DFT results

At the PBEsol level, Al$_{4}$AsP$_{3}$ (space group P$\bar{4}$3m, no. 215) shows a volume of the conventional unit cell of 168.4 Å³ and a number of formula units Z of 1. According to rVV10, AsPS$_{4}$Ti$_{4}$ (space group P2/m, no. 10) has a cell volume (Z = 1) of 186.3 Å³ and a volume per atom of 18.63 Å³. At the r2SCAN level, AsLaNiRhSb (space group P4/nmm, no. 129) shows a cell volume V (10 atoms) of 193.5 Å³. At the r2SCAN level, Br$_{4}$InRb$_{2}$Tl (space group P2/m, no. 10) shows a cell volume V (8 atoms) of 314.2 Å³ and a volume per atom of 39.28 Å³. According to PET-MAD-S 1.6 (machine-learned potential), EuGe2-type CaSi$_{2}$ has a unit cell volume (3 atoms) of 63.92 Å³. According to PBE, α-MgH2 (space group P42/mnm) has a volume of the conventional unit cell (Z = 2) of 62.07 Å³. At the r2SCAN level, IrPdCu6 (space group Fm-3m) shows a unit-cell volume (Z = 4) of 393.9 Å³ and a volume per atom of 12.31 Å³. At the PBE level, Ge$_{5}$Sn$_{3}$ (space group P$\bar{4}$3m, no. 215) shows a volume of the unit cell of 227.3 Å³ and a number of formula units Z of 1. According to HISS, Heusler Fe$_{2}$SnTi has a unit cell volume (16 atoms) of 209.3 Å³ and a volume per atom of 13.08 Å³. At the optB88-vdW level, Si$_{2}$Ta$_{3}$ (space group P4/mbm, no. 127) shows a conventional cell volume of 159.2 Å³ and a number of formula units Z of 2. According to LDA, In4Sb3As (space group P-43m) has a volume of the conventional unit cell of 253.9 Å³, a number of atoms in the cell of 8 and a volume per atom of 31.74 Å³. At the optPBE-vdW level, O$_{12}$OsY$_{6}$ (space group R$\bar{3}$, no. 148) shows a cell volume (hexagonal axes, 57 atoms) of 786.1 Å³ and a volume per atom of 13.79 Å³. According to r2SCAN, GeNi$_{5}$Sb (space group Cmcm, no. 63) has a cell volume V of 385.3 Å³ and a number of formula units Z of 4. According to r2SCAN+rVV10, RhCo4 (space group I4/m) has a unit cell volume (10 atoms) of 115.2 Å³. At the PBEsol level, Ga$_{3}$InO$_{6}$ (space group Cm, no. 8) shows a unit cell volume of 229.1 Å³ and a number of atoms in the cell of 20. According to r2SCAN, Al$_{2}$Au$_{3}$Ca (space group P6/mmm, no. 191) has a unit-cell volume (6 atoms) of 116.6 Å³ and a volume per atom of 19.43 Å³. According to PET-OMAD-S (machine-learned potential), SiSn (space group Pmma, no. 51) has a volume of the unit cell (4 atoms) of 106.6 Å³. According to HSE06, Ir4Sb4TeS3 (space group R3) has a unit-cell volume (hexagonal axes) of 694.4 Å³ and a number of formula units Z of 3. According to r2SCAN, Ca$_{5}$O$_{24}$Tc$_{6}$ (space group C2, no. 5) has a cell volume V of 942.2 Å³ and a number of atoms in the cell of 70. According to PBE, AsB$_{6}$N$_{3}$P$_{2}$ (space group P31m, no. 157) has a cell volume V (Z = 1) of 110.2 Å³. According to r2SCAN+rVV10, Mg(NO3)2·2H2O (space group P21/c) has a unit-cell volume of 278.7 Å³ and a number of formula units Z of 2. According to r2SCAN+U, Cl$_{6}$PuRb$_{2}$ (space group Cmc2$_{1}$, no. 36) has a volume of the unit cell (36 atoms) of 1124 Å³ and a volume per atom of 31.21 Å³. According to PBEsol, Si$_{3}$Sn (space group Fmm2, no. 42) has a conventional cell volume of 392.6 Å³, a number of formula units Z of 4 and a volume per atom of 24.54 Å³. At the PBEsol level, AgAl$_{2}$Cu$_{9}$Ni$_{3}$ (space group Cm, no. 8) shows a conventional cell volume of 356.6 Å³ and a number of formula units Z of 2.